rutile VO2 in P42/mnm was studied in RPBE, where its net moment equals 1.00 μB/formula unit.
Al3Sc in P63/mmc was studied in r2SCAN meta-GGA, where its net moment equals 0.00 μB/formula unit.